Simulation summary

We ran r²SCAN+U+rVV10 shifted to the HSE06 gap on KNa2MnCl6 (space group P1, no. 1) and found that its calculated onset above band gap is 0.05 eV, its onset of direct absorption at 10 per μm is 3.19 eV, its direct absorption at 589 nm is 0.00 per μm and its efficiency of an ideal solar cell 0.5 μm thick by direct absorption is 14.6 %.
We ran r²SCAN shifted to the HSE06 gap on AuSbO4 (space group Cc, no. 9) and found that its calculated onset above band gap is 0.24 eV, its onset of direct absorption at 10 per μm is 2.26 eV, its direct absorption at 589 nm is 1.5 per μm and its efficiency of an ideal solar cell 0.5 μm thick by direct absorption is 19.0 %.
When AgNp4O12 (space group P-1, no. 2) is calculated with r²SCAN shifted to the HSE06 gap, the calculated onset above band gap is 0.16 eV, the onset of direct absorption at 10 per μm is 3.16 eV, the direct absorption at 589 nm is 0.00 per μm and the efficiency of an ideal solar cell 0.5 μm thick by direct absorption is 8.2 %.
We ran r²SCAN shifted to the HSE06 gap on edenharterite (TlPbAs3S6) and found that its calculated onset above band gap is 0.06 eV, its onset of direct absorption at 10 per μm is 2.92 eV, its direct absorption at 589 nm is 0.00 per μm and its efficiency of an ideal solar cell 0.5 μm thick by direct absorption is 12.1 %.
When Ba2NdMoO6 (space group C2/m, no. 12) is calculated with r²SCAN+U shifted to the HSE06 gap (remark: 4f levels left out), the calculated onset above band gap is 1.80 eV, the onset of direct absorption at 10 per μm is 3.10 eV, the direct absorption at 589 nm is 0.60 per μm and the efficiency of an ideal solar cell 0.5 μm thick by direct absorption is 13.1 %.
When Na4NiU3N8 (space group C2/m, no. 12) is calculated with r²SCAN shifted to the HSE06 gap, the calculated onset above band gap is 0.05 eV, the onset of direct absorption at 10 per μm is 2.61 eV, the direct absorption at 589 nm is 0.00 per μm and the efficiency of an ideal solar cell 0.5 μm thick by direct absorption is 16.5 %.
We ran r²SCAN+U shifted to the HSE06 gap on LaTi4(PO4)6 (space group P1, no. 1) and found that its calculated onset above band gap is 0.07 eV, its onset of direct absorption at 10 per μm is 4.58 eV, its direct absorption at 589 nm is 0.11 per μm and its efficiency of an ideal solar cell 0.5 μm thick by direct absorption is 13.3 %.
We ran r²SCAN shifted to the HSE06 gap on Cu2HfS3 (space group C2/m, no. 12) and found that its calculated onset above band gap is 0.44 eV, its onset of direct absorption at 10 per μm is 2.63 eV, its direct absorption at 589 nm is 2.7 per μm and its efficiency of an ideal solar cell 0.5 μm thick by direct absorption is 18.5 %.
When BiNiPtO6 (space group P42nm, no. 102) is calculated with r²SCAN+U shifted to the HSE06 gap, the calculated onset above band gap is 0.08 eV, the onset of direct absorption at 10 per μm is 1.03 eV, the direct absorption at 589 nm is 29 per μm and the efficiency of an ideal solar cell 0.5 μm thick by direct absorption is 28.0 %.
We ran r²SCAN+rVV10 shifted to the HSE06 gap on NpSb2O6 (space group C2/m, no. 12) and found that its calculated onset above band gap is 0.51 eV, its onset of direct absorption at 10 per μm is 2.87 eV, its direct absorption at 589 nm is 0.014 per μm and its efficiency of an ideal solar cell 0.5 μm thick by direct absorption is 11.4 %.
We ran r²SCAN+rVV10 shifted to the HSE06 gap on AuInTe2 (space group I-42m, no. 121) and found that its calculated onset above band gap is 0.29 eV, its onset of direct absorption at 10 per μm is 2.55 eV, its direct absorption at 589 nm is 0.93 per μm and its efficiency of an ideal solar cell 0.5 μm thick by direct absorption is 18.4 %.
We ran r²SCAN+rVV10 shifted to the HSE06 gap on Rb2SnAsH (space group P21/m, no. 11) and found that its calculated onset above band gap is 0.09 eV, its onset of direct absorption at 10 per μm is 2.44 eV, its direct absorption at 589 nm is 3.6 per μm and its efficiency of an ideal solar cell 0.5 μm thick by direct absorption is 27.2 %.
We ran r²SCAN+rVV10 shifted to the HSE06 gap on K3NaNp2Se6 (space group C2/m, no. 12) and found that its calculated onset above band gap is 0.13 eV, its onset of direct absorption at 10 per μm is 2.98 eV, its direct absorption at 589 nm is 0.00 per μm and its efficiency of an ideal solar cell 0.5 μm thick by direct absorption is 13.1 %.
We ran r²SCAN shifted to the HSE06 gap on AgCO3 (space group C2/c, no. 15) and found that its calculated onset above band gap is 0.06 eV, its onset of direct absorption at 10 per μm is 1.88 eV, its direct absorption at 589 nm is 66 per μm and its efficiency of an ideal solar cell 0.5 μm thick by direct absorption is 24.4 %.
When RbCeScSe5 (space group Cmcm, no. 63) is calculated with r²SCAN+rVV10 shifted to the HSE06 gap, the calculated onset above band gap is 0.21 eV, the onset of direct absorption at 10 per μm is 1.97 eV, the direct absorption at 589 nm is 23 per μm and the efficiency of an ideal solar cell 0.5 μm thick by direct absorption is 26.8 %.
We ran r²SCAN shifted to the HSE06 gap+SOC on orthorhombic CsPbCl3 (space group Pnma, no. 62) and found that its calculated onset above band gap is 0.12 eV, its onset of direct absorption at 10 per μm is 3.35 eV, its direct absorption at 589 nm is 1.1 per μm and its efficiency of an ideal solar cell 0.5 μm thick by direct absorption is 18.9 %.
When SrCaMgSbAs (space group Cmc21) is calculated with r²SCAN+rVV10 shifted to the HSE06 gap, the calculated onset above band gap is 0.21 eV, the onset of direct absorption at 10 per μm is 2.61 eV, the direct absorption at 589 nm is 3.3 per μm and the efficiency of an ideal solar cell 0.5 μm thick by direct absorption is 23.5 %.
When Li3GdP2 (space group P-3m1, no. 164) is calculated with r²SCAN shifted to the HSE06 gap, the calculated onset above band gap is 0.87 eV, the onset of direct absorption at 10 per μm is 1.86 eV, the direct absorption at 589 nm is 19 per μm and the efficiency of an ideal solar cell 0.5 μm thick by direct absorption is 10.1 %.
When C8H20Br4N2Pb (space group P21/c) is calculated with r²SCAN shifted to the HSE06 gap+SOC, the calculated onset above band gap is 0.00 eV, the onset of direct absorption at 10 per μm is 3.51 eV, the direct absorption at 589 nm is 0.00 per μm and the efficiency of an ideal solar cell 0.5 μm thick by direct absorption is 11.1 %.
When KRhSeS (space group R3m, no. 160) is calculated with r²SCAN shifted to the HSE06 gap, the calculated onset above band gap is 0.20 eV, the onset of direct absorption at 10 per μm is 2.52 eV, the direct absorption at 589 nm is 0.00 per μm and the efficiency of an ideal solar cell 0.5 μm thick by direct absorption is 15.9 %.
We ran r²SCAN shifted to the HSE06 gap on Hf3Ni4Sb4 (space group I-42m) and found that its calculated onset above band gap is 0.50 eV, its onset of direct absorption at 10 per μm is 1.68 eV, its direct absorption at 589 nm is 37 per μm and its efficiency of an ideal solar cell 0.5 μm thick by direct absorption is 17.8 %.
When Sr3O2(PO4) (space group Cmc21, no. 36) is calculated with r²SCAN shifted to the HSE06 gap, the calculated onset above band gap is 0.00 eV, the onset of direct absorption at 10 per μm is 2.54 eV, the direct absorption at 589 nm is 0.00 per μm and the efficiency of an ideal solar cell 0.5 μm thick by direct absorption is 11.6 %.
When Pb2CdUS6 (space group R3, no. 146) is calculated with r²SCAN+rVV10 shifted to the HSE06 gap, the calculated onset above band gap is 0.12 eV, the onset of direct absorption at 10 per μm is 2.25 eV, the direct absorption at 589 nm is 0.82 per μm and the efficiency of an ideal solar cell 0.5 μm thick by direct absorption is 19.5 %.
When NaCuMnTe2 (space group P3m1, no. 156) is calculated with r²SCAN+rVV10 shifted to the HSE06 gap, the calculated onset above band gap is 0.27 eV, the onset of direct absorption at 10 per μm is 2.84 eV, the direct absorption at 589 nm is 1.8 per μm and the efficiency of an ideal solar cell 0.5 μm thick by direct absorption is 18.2 %.
We ran r²SCAN+rVV10 shifted to the HSE06 gap on BaYAgTeSe2 (space group Cmcm, no. 63) and found that its calculated onset above band gap is 0.75 eV, its onset of direct absorption at 10 per μm is 3.34 eV, its direct absorption at 589 nm is 0.69 per μm and its efficiency of an ideal solar cell 0.5 μm thick by direct absorption is 13.4 %.
When RbUO3I (space group P21/m, no. 11) is calculated with r²SCAN+rVV10 shifted to the HSE06 gap, the calculated onset above band gap is 0.06 eV, the onset of direct absorption at 10 per μm is 2.88 eV, the direct absorption at 589 nm is 0.00 per μm and the efficiency of an ideal solar cell 0.5 μm thick by direct absorption is 8.8 %.
We ran r²SCAN shifted to the HSE06 gap on YAgSnSe3 (space group Cmcm, no. 63) and found that its calculated onset above band gap is 0.81 eV, its onset of direct absorption at 10 per μm is 2.47 eV, its direct absorption at 589 nm is 0.00 per μm and its efficiency of an ideal solar cell 0.5 μm thick by direct absorption is 10.1 %.
When Sr2ScRuO6 (space group C2/m, no. 12) is calculated with r²SCAN shifted to the HSE06 gap, the calculated onset above band gap is 0.81 eV, the onset of direct absorption at 10 per μm is 2.97 eV, the direct absorption at 589 nm is 0.00 per μm and the efficiency of an ideal solar cell 0.5 μm thick by direct absorption is 6.2 %.
When Zn2FeWO6 (space group P21/c, no. 14) is calculated with r²SCAN+U shifted to the HSE06 gap, the calculated onset above band gap is 0.18 eV, the onset of direct absorption at 10 per μm is 3.59 eV, the direct absorption at 589 nm is 0.00 per μm and the efficiency of an ideal solar cell 0.5 μm thick by direct absorption is 15.7 %.
We ran r²SCAN+rVV10 shifted to the HSE06 gap on AgMg3Cl8 (space group C2/m, no. 12) and found that its calculated onset above band gap is 0.06 eV, its onset of direct absorption at 10 per μm is 1.53 eV, its direct absorption at 589 nm is 6.4 per μm and its efficiency of an ideal solar cell 0.5 μm thick by direct absorption is 29.6 %.
We ran r²SCAN shifted to the HSE06 gap on Ra2AcRuO6 (space group R-3, no. 148) and found that its calculated onset above band gap is 0.50 eV, its onset of direct absorption at 10 per μm is 3.12 eV, its direct absorption at 589 nm is 0.00 per μm and its efficiency of an ideal solar cell 0.5 μm thick by direct absorption is 4.6 %.